Simulation summary

r²SCAN with spin–orbit coupling run on rock-salt zirconium carbide (remark: The undoped crystal's own electrons and holes change the coefficient by 10 μV/K or more up to 10²¹ per cm³ at 300 K, up to 10²¹ at 600 K and up to 10²¹ at 900 K, and the second set's often at heavier doping and lower temperature too. Those values, of which some even have their sign reversed, hang on the overlap, and on giving electrons and holes the same relaxation time. r2SCAN can close a real gap. HSE06 gives these bands no gap) finished: undoped Seebeck coefficient at room temperature = -10 μV K⁻¹, undoped Seebeck coefficient at 600 K = -14 μV K⁻¹, undoped Seebeck coefficient at 900 K = -15 μV K⁻¹
r²SCAN with spin–orbit coupling run on Ba2HfS4 [I4/mmm] (remark: The undoped crystal's own electrons and holes change the coefficient by 10 μV/K or more up to 10¹⁸ per cm³ at 900 K, and the second set's often at heavier doping and lower temperature too. Those values hang on the gap, and on giving electrons and holes the same relaxation time. r2SCAN usually makes a gap too narrow. HSE06 gives these bands a gap of 1.62 eV) finished: Seebeck coefficient S_a of the undoped material at 600 K = -864 μV K⁻¹, Seebeck coefficient S_a of the undoped material at 900 K = -590 μV K⁻¹, Seebeck coefficient along c at zero doping and T = 600 K = 1246 μV K⁻¹, Seebeck coefficient along c at zero doping and T = 900 K = 928 μV K⁻¹
r²SCAN with spin–orbit coupling run on Cu2ZnTiS4 [I-42m] (remark: The undoped crystal's own electrons and holes change the coefficient by 10 μV/K or more up to 10¹⁸ per cm³ at 600 K and up to 10¹⁹ at 900 K, and the second set's often at heavier doping and lower temperature too. Those values, of which some even have their sign reversed, hang on the gap, and on giving electrons and holes the same relaxation time. r2SCAN usually makes a gap too narrow. HSE06 gives these bands a gap of 1.64 eV) finished: undoped Seebeck coefficient at 600 K = -198 μV K⁻¹, undoped Seebeck coefficient at 900 K = -147 μV K⁻¹
HSE06 with spin–orbit coupling run on La3SnO6 [Cmc21] finished: undoped Seebeck coefficient at room temperature = 0 μV K⁻¹, undoped Seebeck coefficient at 600 K = 1 μV K⁻¹, undoped Seebeck coefficient at 900 K = 2 μV K⁻¹
r²SCAN with spin–orbit coupling run on lithium monophosphide [P21/c] (remark: The undoped crystal's own electrons and holes change the coefficient by 10 μV/K or more up to 10¹⁸ per cm³ at 900 K, and the second set's often at heavier doping and lower temperature too. Those values hang on the gap, and on giving electrons and holes the same relaxation time. r2SCAN usually makes a gap too narrow. HSE06 gives these bands a gap of 1.49 eV) finished: undoped Seebeck coefficient at 600 K = 48 μV K⁻¹
r²SCAN with spin–orbit coupling run on Zn2TeSe [P3m1] (remark: The undoped crystal's own electrons and holes change the coefficient by 10 μV/K or more up to 10¹⁸ per cm³ at 900 K, and the second set's often at heavier doping and lower temperature too. Those values hang on the gap, and on giving electrons and holes the same relaxation time. r2SCAN usually makes a gap too narrow. HSE06 gives these bands a gap of 1.21 eV) finished: Seebeck coefficient S_a of the undoped material at 600 K = -184 μV K⁻¹, Seebeck coefficient S_a of the undoped material at 900 K = -147 μV K⁻¹, Seebeck coefficient along c at zero doping and T = 600 K = -679 μV K⁻¹, Seebeck coefficient along c at zero doping and T = 900 K = -482 μV K⁻¹
r²SCAN with spin–orbit coupling run on zinc telluride [F-43m] finished: undoped Seebeck coefficient at 900 K = -516 μV K⁻¹
HSE06 with spin–orbit coupling run on AgGa2AsSe2 [I-4m2] finished: undoped Seebeck coefficient at 600 K = -523 μV K⁻¹, undoped Seebeck coefficient at 900 K = -355 μV K⁻¹
r²SCAN with spin–orbit coupling run on K2PtAs2 [Cmcm] (remark: The undoped crystal's own electrons and holes change the coefficient by 10 μV/K or more up to 10¹⁸ per cm³ at 300 K, up to 10²⁰ at 600 K and up to 10²⁰ at 900 K, and the second set's often at heavier doping and lower temperature too. Those values hang on the gap, and on giving electrons and holes the same relaxation time. r2SCAN usually makes a gap too narrow. HSE06 gives these bands a gap of 0.86 eV) finished: Seebeck coefficient S_a of the undoped material at room temperature = -770 μV K⁻¹, Seebeck coefficient S_a of the undoped material at 600 K = -486 μV K⁻¹, Seebeck coefficient S_a of the undoped material at 900 K = -386 μV K⁻¹, Seebeck coefficient along b at zero doping and T = 300 K = -14 μV K⁻¹, Seebeck coefficient along b at zero doping and T = 600 K = -30 μV K⁻¹, Seebeck coefficient along b at zero doping and T = 900 K = -67 μV K⁻¹
HSE06 with spin–orbit coupling run on SiAsTe3 [R-3] finished: Seebeck coefficient S_a of the undoped material at 600 K = -458 μV K⁻¹, Seebeck coefficient S_a of the undoped material at 900 K = -214 μV K⁻¹, Seebeck coefficient along c at zero doping and T = 600 K = -17 μV K⁻¹, Seebeck coefficient along c at zero doping and T = 900 K = 7 μV K⁻¹
r²SCAN with spin–orbit coupling run on ZnGeAsP [R3m] (remark: The undoped crystal's own electrons and holes change the coefficient by 10 μV/K or more up to 10²⁰ per cm³ at 300 K, up to 10²⁰ at 600 K and up to 10²⁰ at 900 K, and the second set's often at heavier doping and lower temperature too. Those values, of which some even have their sign reversed, hang on the overlap, and on giving electrons and holes the same relaxation time. r2SCAN can close a real gap. HSE06 gives these bands a gap of 0.04 eV) finished: Seebeck coefficient S_a of the undoped material at room temperature = -58 μV K⁻¹, Seebeck coefficient S_a of the undoped material at 600 K = -59 μV K⁻¹, Seebeck coefficient S_a of the undoped material at 900 K = -59 μV K⁻¹, Seebeck coefficient along c at zero doping and T = 300 K = -131 μV K⁻¹, Seebeck coefficient along c at zero doping and T = 600 K = -123 μV K⁻¹, Seebeck coefficient along c at zero doping and T = 900 K = -121 μV K⁻¹
HSE06 with spin–orbit coupling run on Bi4O4Se3 [Amm2] finished: Seebeck coefficient S_a of the undoped material at 600 K = 348 μV K⁻¹, Seebeck coefficient S_a of the undoped material at 900 K = 242 μV K⁻¹, Seebeck coefficient along b at zero doping and T = 600 K = 345 μV K⁻¹, Seebeck coefficient along b at zero doping and T = 900 K = 201 μV K⁻¹, Seebeck coefficient along c at zero doping and T = 600 K = -747 μV K⁻¹, Seebeck coefficient along c at zero doping and T = 900 K = -548 μV K⁻¹
r²SCAN with spin–orbit coupling run on CuInZrSe2S [Cmcm] (remark: The undoped crystal's own electrons and holes change the coefficient by 10 μV/K or more up to 10¹⁸ per cm³ at 600 K and up to 10¹⁹ at 900 K, and the second set's often at heavier doping and lower temperature too. Those values hang on the gap, and on giving electrons and holes the same relaxation time. r2SCAN usually makes a gap too narrow. HSE06 gives these bands a gap of 0.79 eV) finished: Seebeck coefficient along c at zero doping and T = 300 K = 394 μV K⁻¹, Seebeck coefficient along c at zero doping and T = 600 K = 359 μV K⁻¹, Seebeck coefficient along c at zero doping and T = 900 K = 310 μV K⁻¹
r²SCAN with spin–orbit coupling run on YCuSeS [P3m1] finished: undoped Seebeck coefficient at 900 K = -38 μV K⁻¹
r²SCAN with spin–orbit coupling run on chalcopyrite ZnGeSb2 [I-42d] (remark: The undoped crystal's own electrons and holes change the coefficient by 10 μV/K or more up to 10¹⁸ per cm³ at 300 K, up to 10¹⁹ at 600 K and up to 10²⁰ at 900 K, and the second set's often at heavier doping and lower temperature too. Those values, of which some even have their sign reversed, hang on the gap, and on giving electrons and holes the same relaxation time. r2SCAN usually makes a gap too narrow. HSE06 gives these bands a gap of 0.47 eV) finished: undoped Seebeck coefficient at room temperature = -127 μV K⁻¹, undoped Seebeck coefficient at 600 K = -108 μV K⁻¹, undoped Seebeck coefficient at 900 K = -99 μV K⁻¹
r²SCAN with spin–orbit coupling run on AgMg2InSe4 [Cm] (remark: The undoped crystal's own electrons and holes change the coefficient by 10 μV/K or more up to 10¹⁸ per cm³ at 600 K and up to 10¹⁹ at 900 K, and the second set's often at heavier doping and lower temperature too. Those values, of which some even have their sign reversed, hang on the gap, and on giving electrons and holes the same relaxation time. r2SCAN usually makes a gap too narrow. HSE06 gives these bands a gap of 1.15 eV) finished: undoped Seebeck coefficient at 600 K = -328 μV K⁻¹, undoped Seebeck coefficient at 900 K = -226 μV K⁻¹
r²SCAN with spin–orbit coupling run on Ag2CuTaTe4 [P-42m] finished: undoped Seebeck coefficient at 600 K = 410 μV K⁻¹, undoped Seebeck coefficient at 900 K = 315 μV K⁻¹
r²SCAN with spin–orbit coupling run on Sr8Cu3In4N5 [Immm] (remark: The undoped crystal's own electrons and holes change the coefficient by 10 μV/K or more up to 10²⁰ per cm³ at 300 K, up to 10²⁰ at 600 K and up to 10²¹ at 900 K, and the second set's often at heavier doping and lower temperature too. Those values, of which some even have their sign reversed, hang on the overlap, and on giving electrons and holes the same relaxation time. r2SCAN can close a real gap) finished: Seebeck coefficient along c at zero doping and T = 300 K = 69 μV K⁻¹, Seebeck coefficient along c at zero doping and T = 600 K = 53 μV K⁻¹, Seebeck coefficient along c at zero doping and T = 900 K = 17 μV K⁻¹
HSE06 with spin–orbit coupling run on Ge3SeS2 [P21/m] finished: undoped Seebeck coefficient at 600 K = -410 μV K⁻¹, undoped Seebeck coefficient at 900 K = -278 μV K⁻¹
r²SCAN with spin–orbit coupling run on PtSnSe [Pca21] (remark: The undoped crystal's own electrons and holes change the coefficient by 10 μV/K or more up to 10¹⁹ per cm³ at 600 K and up to 10²⁰ at 900 K, and the second set's often at heavier doping and lower temperature too. Those values, of which some even have their sign reversed, hang on the gap, and on giving electrons and holes the same relaxation time. r2SCAN usually makes a gap too narrow. HSE06 gives these bands a gap of 0.67 eV) finished: undoped Seebeck coefficient at room temperature = -283 μV K⁻¹, undoped Seebeck coefficient at 600 K = -144 μV K⁻¹, undoped Seebeck coefficient at 900 K = -97 μV K⁻¹
HSE06 with spin–orbit coupling run on β-tin selenide finished: Seebeck coefficient along c at zero doping and T = 300 K = 757 μV K⁻¹, Seebeck coefficient along c at zero doping and T = 600 K = 470 μV K⁻¹, Seebeck coefficient along c at zero doping and T = 900 K = 360 μV K⁻¹
HSE06 with spin–orbit coupling run on Sr5Bi2O2 [P4/mmm] finished: undoped Seebeck coefficient at 600 K = -20 μV K⁻¹, undoped Seebeck coefficient at 900 K = -23 μV K⁻¹
HSE06 with spin–orbit coupling run on CuAlSnSe4 [I-4] finished: Seebeck coefficient S_a of the undoped material at 900 K = -530 μV K⁻¹, Seebeck coefficient along c at zero doping and T = 900 K = -154 μV K⁻¹
r²SCAN with spin–orbit coupling run on half-Heusler ScNiBi [F-43m] (remark: The undoped crystal's own electrons and holes change the coefficient by 10 μV/K or more up to 10¹⁸ per cm³ at 300 K, up to 10²⁰ at 600 K and up to 10²⁰ at 900 K, and the second set's often at heavier doping and lower temperature too. Those values, of which some even have their sign reversed, hang on the gap, and on giving electrons and holes the same relaxation time. HSE06 gives these bands a gap of 0.18 eV) finished: undoped Seebeck coefficient at room temperature = 55 μV K⁻¹, undoped Seebeck coefficient at 600 K = 9 μV K⁻¹, undoped Seebeck coefficient at 900 K = -4 μV K⁻¹
HSE06 with spin–orbit coupling run on ScNbIr2Sb2 [Pmn21] finished: Seebeck coefficient S_a of the undoped material at 600 K = 352 μV K⁻¹, Seebeck coefficient S_a of the undoped material at 900 K = 212 μV K⁻¹, Seebeck coefficient along b at zero doping and T = 600 K = -881 μV K⁻¹, Seebeck coefficient along b at zero doping and T = 900 K = -614 μV K⁻¹, Seebeck coefficient along c at zero doping and T = 600 K = -296 μV K⁻¹, Seebeck coefficient along c at zero doping and T = 900 K = -242 μV K⁻¹
r²SCAN with spin–orbit coupling run on Sr5P3F [P63/mcm] finished: Seebeck coefficient S_a of the undoped material at 900 K = 458 μV K⁻¹, Seebeck coefficient along c at zero doping and T = 900 K = 366 μV K⁻¹
r²SCAN with spin–orbit coupling run on La3SbN2 [Pmmn] (remark: The undoped crystal's own electrons and holes change the coefficient by 10 μV/K or more up to 10¹⁸ per cm³ at 300 K, up to 10¹⁹ at 600 K and up to 10²⁰ at 900 K, and the second set's often at heavier doping and lower temperature too. Those values hang on the gap, and on giving electrons and holes the same relaxation time. r2SCAN usually makes a gap too narrow. HSE06 gives these bands a gap of 0.25 eV) finished: Seebeck coefficient along c at zero doping and T = 300 K = -94 μV K⁻¹, Seebeck coefficient along c at zero doping and T = 600 K = -59 μV K⁻¹, Seebeck coefficient along c at zero doping and T = 900 K = -58 μV K⁻¹
r²SCAN with spin–orbit coupling run on chalcopyrite MgSnAs2 (remark: The undoped crystal's own electrons and holes change the coefficient by 10 μV/K or more up to 10¹⁸ per cm³ at 900 K, and the second set's often at heavier doping and lower temperature too. Those values hang on the gap, and on giving electrons and holes the same relaxation time. r2SCAN usually makes a gap too narrow. HSE06 gives these bands a gap of 1.25 eV) finished: undoped Seebeck coefficient at 600 K = -569 μV K⁻¹, undoped Seebeck coefficient at 900 K = -364 μV K⁻¹
HSE06 with spin–orbit coupling run on AgHg2AlSe4 [I-42m] finished: Seebeck coefficient S_a of the undoped material at 600 K = -635 μV K⁻¹, Seebeck coefficient S_a of the undoped material at 900 K = -418 μV K⁻¹, Seebeck coefficient along c at zero doping and T = 600 K = -587 μV K⁻¹, Seebeck coefficient along c at zero doping and T = 900 K = -389 μV K⁻¹
r²SCAN with spin–orbit coupling run on CZTS [P-42m] (remark: The undoped crystal's own electrons and holes change the coefficient by 10 μV/K or more up to 10¹⁸ per cm³ at 300 K, up to 10²⁰ at 600 K and up to 10²⁰ at 900 K, and the second set's often at heavier doping and lower temperature too. Those values, of which some even have their sign reversed, hang on the gap, and on giving electrons and holes the same relaxation time. r2SCAN usually makes a gap too narrow. HSE06 gives these bands a gap of 0.98 eV) finished: undoped Seebeck coefficient at room temperature = -142 μV K⁻¹, undoped Seebeck coefficient at 600 K = -86 μV K⁻¹, undoped Seebeck coefficient at 900 K = -68 μV K⁻¹
r²SCAN with spin–orbit coupling run on Na2Au [I4/mcm] (remark: The undoped crystal's own electrons and holes change the coefficient by 10 μV/K or more up to 10²¹ per cm³ at 300 K, up to 10²¹ at 600 K and up to 10²¹ at 900 K, and the second set's often at heavier doping and lower temperature too. Those values, of which some even have their sign reversed, hang on the overlap, and on giving electrons and holes the same relaxation time. r2SCAN can close a real gap) finished: undoped Seebeck coefficient at room temperature = -2 μV K⁻¹, undoped Seebeck coefficient at 600 K = -4 μV K⁻¹, undoped Seebeck coefficient at 900 K = -5 μV K⁻¹
r²SCAN with spin–orbit coupling run on α-AgSbS2 [C2/c] finished: Seebeck coeff. (intrinsic, 3rd most conductive direction, 900 K) = 329 μV K⁻¹